## TiScN2 in #141
r2SCAN results
unit-cell volume (16 atoms): 165.1 Å³

## SnPtGd in #189
r2SCAN results
unit-cell volume: 198.2 Å³
number of atoms in the cell: 9

## melilite-type ZnBa2Ge2O7
r2SCAN+rVV10 results
unit cell volume (24 atoms): 386.2 Å³
volume per atom: 16.09 Å³

## Sn2NiLi2 in #141
r2SCAN results
unit cell volume: 359.2 Å³
number of formula units Z: 4

## Pb2PtNi in #164
HSE06 results
unit cell volume: 80.97 Å³
number of atoms in the cell: 4

## Sn2AgCo in #31
MACE-MPA-0 (machine-learned potential) results
unit cell volume: 160.5 Å³
number of atoms in the cell: 8

## Li4RbK3Te4 in #107
HSE06 results
cell volume V: 735.2 Å³
number of atoms in the cell: 24
volume per atom: 30.63 Å³

## Pb6LaSr in #123
r2SCAN results
unit-cell volume: 245.8 Å³
number of formula units Z: 1
volume per atom: 30.73 Å³

## MnNiIrPt in Pmmm
PBEsol results
cell volume: 51.65 Å³
number of formula units Z: 1
volume per atom: 12.91 Å³

## CuRh5Fe4 in #123
PET-OMat-S (machine-learned potential) results
unit cell volume: 134.5 Å³
number of atoms in the cell: 10

## Pb3Si in #115
SevenNet-0 (machine-learned potential) results
remark: doubtful: it relaxed to a cell whose proportions differ from the given one's by over 8%
unit cell volume (Z = 1): 149.5 Å³

## Al2BeCdSe5 in #1
r2SCAN+rVV10 results
unit cell volume (9 atoms): 211.2 Å³
volume per atom: 23.47 Å³